Calculated properties

With r²SCAN with spin–orbit coupling, we obtain for Ag2Sc2ZrS6 (silver scandium zirconium sulfide) [P-31m, trigonal] (remark: The undoped crystal's own electrons and holes change the coefficient by 10 μV/K or more up to 10¹⁸ per cm³ at 900 K, and the second set's often at heavier doping and lower temperature too. Those values hang on the gap, and on giving electrons and holes the same relaxation time. r2SCAN usually makes a gap too narrow. HSE06 gives these bands a gap of 1.69 eV) an a-axis Seebeck coefficient αa (undoped, T = 600 K) of -132 μV/K, an a-axis Seebeck coefficient αa (undoped, T = 900 K) of -77 μV/K, a thermoelectric power of the undoped crystal parallel to the c axis at 600 K of 528 μV/K and a thermoelectric power of the undoped crystal parallel to the c axis at 900 K of 425 μV/K.
With r²SCAN with spin–orbit coupling, we obtain for ZnVAsO6 [P-31c] an a-axis Seebeck coefficient αa (undoped, T = 900 K) of -620 μV/K and a thermoelectric power of the undoped crystal parallel to the c axis at 900 K of 960 μV/K.
Calculations on AuCuTeSe3 [P2_1/m, monoclinic] with HSE06 with spin–orbit coupling yield a S (undoped, 300 K) of -47 μV/K, a S (undoped, 600 K) of -45 μV/K and a S (undoped, 900 K) of -54 μV/K.
Calculations on ZrS3 (zirconium sulfide) [Cmcm, orthorhombic] with HSE06 with spin–orbit coupling yield an a-axis Seebeck coefficient αa (undoped, T = 900 K) of -541 μV/K, a thermopower S (undoped, b direction, 900 K) of -421 μV/K and a thermoelectric power of the undoped crystal parallel to the c axis at 900 K of -413 μV/K.
With HSE06 with spin–orbit coupling, we obtain for MgP2 [Cmce] a S (undoped, 900 K) of -385 μV/K.
Calculations on monoclinic SiAs [C2/m, monoclinic] with r²SCAN with spin–orbit coupling (remark: The undoped crystal's own electrons and holes change the coefficient by 10 μV/K or more up to 10¹⁸ per cm³ at 900 K, and the second set's often at heavier doping and lower temperature too. Those values hang on the gap, and on giving electrons and holes the same relaxation time. r2SCAN usually makes a gap too narrow. HSE06 gives these bands a gap of 1.52 eV) yield a S (undoped, 600 K) of -260 μV/K and a S (undoped, 900 K) of -186 μV/K.
Calculations on SrCaMgP2 [Cmc21] with r²SCAN with spin–orbit coupling yield an a-axis Seebeck coefficient αa (undoped, T = 900 K) of -700 μV/K, a thermopower S (undoped, b direction, 900 K) of -297 μV/K and a thermoelectric power of the undoped crystal parallel to the c axis at 900 K of 330 μV/K.
With r²SCAN with spin–orbit coupling, we obtain for Ca4Ni3C5 (calcium nickel carbide) [C2/m, monoclinic] (remark: The undoped crystal's own electrons and holes change the coefficient by 10 μV/K or more up to 10²¹ per cm³ at 300 K, up to 10²¹ at 600 K and up to 10²¹ at 900 K, and the second set's often at heavier doping and lower temperature too. Those values, of which some even have their sign reversed, hang on the overlap, and on giving electrons and holes the same relaxation time. r2SCAN can close a real gap. HSE06 gives these bands no gap) an intrinsic thermopower along the most conductive direction at 300 K of -27 μV/K, an intrinsic thermopower along the most conductive direction at 600 K of -51 μV/K, an intrinsic thermopower along the most conductive direction at 900 K of -70 μV/K, a Seebeck coefficient α without doping (second most conductive axis, T = 300 K) of 50 μV/K, a Seebeck coefficient α without doping (second most conductive axis, T = 600 K) of 75 μV/K and a Seebeck coefficient α without doping (second most conductive axis, T = 900 K) of 84 μV/K.
With r²SCAN with spin–orbit coupling, we obtain for 6H-ZnSe a S (undoped, 900 K) of -752 μV/K.
With HSE06 with spin–orbit coupling, we obtain for As8Te9 [R-3m, rhombohedral] an a-axis Seebeck coefficient αa (undoped, T = 300 K) of -65 μV/K, an a-axis Seebeck coefficient αa (undoped, T = 600 K) of -46 μV/K and an a-axis Seebeck coefficient αa (undoped, T = 900 K) of -41 μV/K.
With HSE06 with spin–orbit coupling, we obtain for Lu2Ta2O7 (lutetium tantalum oxide) [Fd-3m, cubic] a S (undoped, 300 K) of 41 μV/K, a S (undoped, 600 K) of 26 μV/K and a S (undoped, 900 K) of 36 μV/K.
Calculations on ZnSiAsP [Cc, monoclinic] with HSE06 with spin–orbit coupling yield a S (undoped, 900 K) of -162 μV/K.
With r²SCAN with spin–orbit coupling, we obtain for InCdPS [R3m, rhombohedral] an a-axis Seebeck coefficient αa (undoped, T = 600 K) of -530 μV/K, an a-axis Seebeck coefficient αa (undoped, T = 900 K) of -327 μV/K, a thermoelectric power of the undoped crystal parallel to the c axis at 600 K of -924 μV/K and a thermoelectric power of the undoped crystal parallel to the c axis at 900 K of -613 μV/K.
Calculations on Zn5Te4Se [P3m1, trigonal] with HSE06 with spin–orbit coupling yield a S (undoped, 600 K) of -350 μV/K and a S (undoped, 900 K) of -279 μV/K.
With HSE06 with spin–orbit coupling, we obtain for intermetallic YMgTl [P-62m, hexagonal] an a-axis Seebeck coefficient αa (undoped, T = 300 K) of -15 μV/K, an a-axis Seebeck coefficient αa (undoped, T = 600 K) of -25 μV/K, an a-axis Seebeck coefficient αa (undoped, T = 900 K) of -28 μV/K, a thermoelectric power of the undoped crystal parallel to the c axis at 300 K of -34 μV/K, a thermoelectric power of the undoped crystal parallel to the c axis at 600 K of -43 μV/K and a thermoelectric power of the undoped crystal parallel to the c axis at 900 K of -34 μV/K.
With r²SCAN with spin–orbit coupling, we obtain for SrYCuTe2Se [Cmcm] (remark: The undoped crystal's own electrons and holes change the coefficient by 10 μV/K or more up to 10¹⁸ per cm³ at 900 K, and the second set's often at heavier doping and lower temperature too. Those values hang on the gap, and on giving electrons and holes the same relaxation time. r2SCAN usually makes a gap too narrow. HSE06 gives these bands a gap of 1.10 eV) a S (undoped, 600 K) of -61 μV/K and a S (undoped, 900 K) of -69 μV/K.